Simulation summary

InGaBi2 (Pmm2)
functional: PBEsol
conventional cell volume: 107.4 Å³
number of formula units Z: 1
volume per atom: 26.85 Å³

C3SbTi4 (C2/m, no. 12)
functional: GFN1-xTB (tight binding)
unit cell volume: 177.4 Å³
number of atoms in the cell: 16

BiCa2MnO6 (Cmc21, no. 36)
functional: r2SCAN
unit cell volume: 580.0 Å³
number of atoms in the cell: 40

BiCoTe (Pmn21, no. 31)
functional: r2SCAN+rVV10
unit cell volume (Z = 2): 131.7 Å³

Al3B5N5As3 (P3m1)
functional: mBEEF
conventional cell volume (Z = 1): 176.0 Å³

Ba3Cu2O5 (Immm)
functional: r2SCAN
unit cell volume: 324.8 Å³
number of formula units Z: 2
volume per atom: 16.24 Å³

Al4CoNiRh2 (R-3m, no. 166)
functional: PBEsol
cell volume V (hexagonal axes, Z = 3): 298.2 Å³

zinc-blende NTc
functional: vdW-DF2
volume of the unit cell (Z = 4): 104.3 Å³
volume per atom: 13.03 Å³

Cr3Ir7 (C2/m, no. 12)
functional: r2SCAN
volume of the conventional unit cell: 276.0 Å³
number of formula units Z: 2

Ba5Bi2O2 (C2/m, no. 12)
functional: r2SCAN+rVV10
unit cell volume: 615.6 Å³
number of formula units Z: 2

δ-AlHO2 (Pmn21, no. 31)
functional: WC
unit cell volume (Z = 2): 55.84 Å³
volume per atom: 6.980 Å³

Ga2S4Zn (P-3m1, no. 164)
functional: HSE06+D3
cell volume: 288.4 Å³
number of atoms in the cell: 14

B2C2W3 (P63/mmc, no. 194)
functional: r2SCAN
unit cell volume (Z = 2): 140.4 Å³

Al2In3Sb5 (Imm2, no. 44)
functional: PET-OMat-S (machine-learned potential)
volume of the unit cell (20 atoms): 676.3 Å³
volume per atom: 33.81 Å³

delafossite CuGaO2 (R-3m, no. 166)
functional: r2SCAN+rVV10
unit cell volume (hexagonal axes): 129.5 Å³
number of formula units Z: 3
volume per atom: 10.79 Å³

In3O6Sc (Cm, no. 8)
functional: MACE-MPA-0 (machine-learned potential)
conventional cell volume (Z = 2): 267.5 Å³